First-principles data

[DFT (PBEsol)] Hf2AlC MAX phase (space group No. 194): cell volume (8 atoms) = 130.2 Å³, volume per atom = 16.28 Å³
[r²SCAN+rVV10] ordered ZrPtTe1.5Se2.5 (space group No. 6): cell volume = 307.8 Å³, number of atoms in the cell = 12
[r²SCAN+rVV10] Hg5Cd31Te28Se8 (space group No. 115): cell volume (72 atoms) = 2374 Å³
[PBE+D3] Magnéli phase V5O9: cell volume (28 atoms) = 278.9 Å³
[r2SCAN meta-GGA] Cu2ZnPbSe4 (space group No. 82): cell volume = 382.7 Å³, number of atoms in the cell = 16
[r²SCAN+rVV10] 1144-type KCaFe4As4: cell volume = 195.9 Å³, number of atoms in the cell = 10, volume per atom = 19.59 Å³
[DFT (PBEsol)] AuCrO2 (space group No. 63): cell volume (16 atoms) = 185.2 Å³
[r²SCAN+rVV10] ThAl4C4 (space group I4/m): cell volume (18 atoms) = 224.3 Å³
[r2SCAN meta-GGA] ScTi6Sn4 (space group R-3m): cell volume (hexagonal axes) = 651.4 Å³, number of atoms in the cell = 33
[r2SCAN meta-GGA] Fe4Co3Rh (space group No. 123): cell volume (Z = 1) = 95.84 Å³, volume per atom = 11.98 Å³
[HSE06 hybrid DFT] B-type scandium oxide (space group No. 12): cell volume = 330.9 Å³, number of atoms in the cell = 30
[DFT (PBEsol)] LiAg3 (space group No. 221): cell volume = 63.68 Å³, number of atoms in the cell = 4